compound	symmetry	functional	remark	net magnetic moment per f.u. [Bohr magnetons]
BeBrCl	Cmc21, no. 36	rev-vdW-DF2	-	0.00
TiMoB4	Immm, no. 71	DFT-r2SCAN	-	0.00
Fe4Pd	I4/mmm, no. 139	DFT-PBE	other calculations of this phase find no net moment	11.11
Sr2MnSnO6	I4/m	DFT-PBEsol	other calculations of this phase find no net moment	3.0
MoPtS3Se	Pm	rVV10	-	0.08
VCrB4	R3m, no. 160	DFT-PBEsol	-	0.00
AgBO2 (silver metaborate)	Cc, no. 9	DFT-r2SCAN	-	0.00
HfNbMo4	P4/mmm, no. 123	DFT-r2SCAN	-	0.00
Li2Mn5Al5	P4/mmm, no. 123	DFT-r2SCAN	-	3.76
Ba8Ag2As	Cm	DFT-r2SCAN	-	0.60
MoCoPt2	P4/mmm	DFT-PBEsol	-	1.21
NiW2Se4Cl2	P-3m1, no. 164	r2SCAN+rVV10	the magnetic order is undecided	2.00